Ca3Au5Ga6 in Pmmn | r2SCAN meta-GGA | nearest neighbours (Au–Ga) 2.62 Å | nearest neighbours (Ca–Ga) 3.09 Å | nearest neighbours (Ca–Au) 3.10 Å